Computed values

r2SCAN gives Hf₃Pt₃Zn₂ (P6₃/mcm) an EFG tensor eigenvalue V_zz for Zn of 0.31 ×10²¹ V/m² and a quadrupole asymmetry parameter for zinc of 0.00.
HSE06 + SOC predicts that Cd₃Te₂S (P3m1) has a thermopower S (undoped, T = 600 K) of -277 μV/K and a thermopower S (undoped, T = 900 K) of -214 μV/K.
r2SCAN+rVV10 with HSE06 band edges predicts that the hexagonal SrCuAs(0001)/hexagonal WSe₂(0001) interface has a valence band offset of SrCuAs with respect to WSe₂ of 1.39 eV and a conduction band offset of SrCuAs with respect to WSe₂ of 0.50 eV.
r2SCAN+rVV10 gives magnesium tetrafluoroborate (C2/c) a DOS effective mass m_d* of the conduction band of 0.66 m_e, a N_c at 300 K of 1.3e+19 cm^-3, an energy separation to the next conduction band of 2.55 eV, a hole effective mass of 33 m_e, a density of states effective mass of holes of 36 m_e and an effective valence band density of states (300 K) of 5.4e+21 cm^-3.
r2SCAN+rVV10 with HSE06 band edges predicts that In on Sb's site in wurtzite InSb (P63mc) (in the growth that favours it most) has a formation energy for E_F in the middle of the band gap of 1.38 eV.
r2SCAN+rVV10 predicts that indium(III) selenide (I4₁md) has a single-crystal elastic constant C11 of 44.9 GPa, a single-crystal elastic constant C12 of 9.6 GPa, a single-crystal elastic constant C13 of 8.0 GPa, a single-crystal elastic constant C33 of 31.4 GPa, a single-crystal elastic constant C44 of 12.2 GPa and a single-crystal elastic constant C66 of 3.0 GPa.
r2SCAN gives Mg4(CN2)N2 (Pnma) a magnetic moment of 0.0 μ_B/atom.
r2SCAN+rVV10 predicts that LiYUS₄ (Imma) has a magnetisation μ_0M of 0.13 T and a DOS spin polarization at E_F of 100 %.
rev-vdW-DF2 gives strontium tetraborate (Pmn2₁) an E_f of -2.8 eV/atom. Measurements on SrB4O7 (Pmn21) find a formation enthalpy of -3332.6 kJ/mol (orthorhombic, 298 K).
r2SCAN gives ZrNbCo₂(100) (P2₁/m) (top layer ZrNb, then 2 Co) an outward displacement of the outermost Zr atoms relative to the slab centre of -0.03 Å and an outward displacement of the outermost Nb atoms relative to the slab centre of -0.12 Å.
r2SCAN+U predicts that ordered Sr₃Zr₀.₅Ti₁.₅TcO₉ (I4) has a magnetic moment of 0.0 μ_B/atom.
HSE06 gives Tl₄F₃Br (Pmmm) a ρ_calc of 7.303 g/cm³, an average distance from each atom to its closest neighbor of 2.853 Å, an a of 4.107 Å, a unit cell dimension b of 6.228 Å, a lattice parameter c of 8.485 Å and a first-shell ⟨d⟩ at the Tl site of 2.932 Å.